{"compound": "Ca2IrAl", "space_group": "R3m", "method": "r²SCAN+rVV10", "modulus of rigidity (G) [GPa]": 11.6, "modulus of elasticity in tension [GPa]": 31.4, "Poisson ratio": 0.35, "ρ [g/cm3]": 4.38, "bulk modulus [GPa]": 26.6, "universal anisotropy index A^U": 2.3}
{"compound": "Zr2GaAl3", "space_group": "P63/mmc", "method": "r2SCAN", "modulus of rigidity (G) [GPa]": 97, "modulus of elasticity in tension [GPa]": 229}
{"compound": "La2Ni4PdGa3", "space_group": "P-4m2", "method": "r2SCAN", "modulus of rigidity (G) [GPa]": 24.6, "modulus of elasticity in tension [GPa]": 68.7, "Poisson ratio": 0.40, "ρ [g/cm3]": 7.95, "bulk modulus [GPa]": 109, "universal anisotropy index A^U": 1.9}
{"compound": "Sr6NiRh", "space_group": "C2/m", "method": "r²SCAN+rVV10", "modulus of rigidity (G) [GPa]": 11.2, "modulus of elasticity in tension [GPa]": 27.7, "Poisson ratio": 0.23, "ρ [g/cm3]": 3.51, "bulk modulus [GPa]": 17.0, "universal anisotropy index A^U": 0.25}